Computed values

CuS2O5 in C2/c, No. 15; r2SCAN+rVV10; specific heat cv at 298 K: 0.675 J g⁻¹ K⁻¹
BaPbSi2O6 in Cmcm, No. 63; r²SCAN; specific heat cv at 298 K: 0.356 J g⁻¹ K⁻¹
Ba3CoScO6 in R-3c, No. 167; r2SCAN+U; specific heat cv at 298 K: 0.370 J g⁻¹ K⁻¹
Ag2ZnGeS4 in Pmn21; r²SCAN; specific heat cv at 298 K: 0.378 J g⁻¹ K⁻¹